CsCu₄Sb₂ (Cmmm, #65) was studied in r2SCAN+rVV10, where its unit cell volume equals 323.1 Å³ and its number of atoms in the cell equals 14. Within r2SCAN meta-GGA, In₂PS (P4/mmm, #123) is found to have a unit cell volume of 84.72 Å³, a number of formula units Z of 1 and a volume per atom of 21.18 Å³. Within DFT (PBEsol), CdZnS₂ (R3m, #160) is found to have a unit cell volume (hexagonal axes) of 262.6 Å³ and a number of formula units Z of 3. ordered Sc₆IrTe₁.₅Se₀.₅ (P6̄, #174) was studied in BEEF-vdW, where its unit cell volume (18 atoms) equals 393.3 Å³. Within PET-OMAD-S (machine-learned potential), NaAgCl2 (R-3m) is found to have a unit cell volume (hexagonal axes) of 252.7 Å³ and a number of atoms in the cell of 12. Ti₆CoSe₂ (P6̄2m, #189) was studied in mBEEF, where its unit cell volume equals 137.2 Å³ and its number of atoms in the cell equals 9. Within r2SCAN+U, InTi2RuO5 (P-1) is found to have a unit cell volume of 870.5 Å³ and a number of formula units Z of 8. Within HSE06 hybrid DFT, ScZr₂Au₃Al₃ (Amm2, #38) is found to have a unit cell volume of 332.4 Å³, a number of formula units Z of 2 and a volume per atom of 18.47 Å³.